orthorhombic V₂TaNbO₈ (space group Immm)
functional: rSCAN
remark: another spin order may be lower
total magnetic moment per formula unit: 4.00 μB

Rb2MgU2Se6 (space group C2/m)
functional: r2SCAN+rVV10
net moment per formula unit: 4.00 μB

KMnCrSe2 (space group P42/mmc)
functional: r2SCAN
net magnetic moment per formula unit: 0.00 μB

hexagonal LaAlO₃ (lanthanum aluminum oxide) (space group P6₃/mmc)
functional: r2SCAN
net magnetic moment: 0.00 μB per formula unit

tetragonal Cs₂SrI₂Cl₂ (space group I4/mmm)
functional: r2SCAN+rVV10
total magnetic moment per formula unit: 0.00 μB

monoclinic W₁₅IrB₁₆ (space group C2)
functional: r2SCAN
total spin moment per formula unit: 0.00 μB

tetragonal Li₂VSe₂ (space group P-4m2)
functional: HSE06
remark: another spin order may be lower
magnetic moment: 3.0 μB per formula unit

Fe8P2Sb5As (space group Cm)
functional: HISS
remark: another spin order may be lower
net moment per formula unit: 15.95 μB

TlInS2 (space group C2/c)
functional: HSE06
net moment: 0.00 μB/formula unit

orthorhombic Zr₂VRu₃Si₃ (space group Amm2)
functional: PBE
remark: another spin order may be lower
total magnetic moment: 1.24 μB per formula unit

monoclinic Ni₁₆TlGe₁₅ (space group Pm)
functional: r2SCAN
total magnetic moment: 0.00 μB/formula unit

triclinic Cu₂Mg₇O₉ (space group P-1)
functional: r2SCAN
net moment per formula unit: 0.00 μB

trigonal BiAlBr₄ (space group P3₁)
functional: r2SCAN+D4
magnetic moment per formula unit: 0.00 μB

tetragonal MnFe₅Ga₂ (space group I4/mmm)
functional: PBEsol
remark: another spin order may be lower
net moment: 11.31 μB per formula unit

orthorhombic Ca₂PrRh (space group Cmcm)
functional: r2SCAN
remark: 4f moments left out
net magnetic moment per formula unit: 0.00 μB

triclinic GdIn₁₆CrAs₆Se₃₆ (space group P1)
functional: r2SCAN+rVV10
remark: the magnetic order is undecided
total magnetic moment per formula unit: 10.00 μB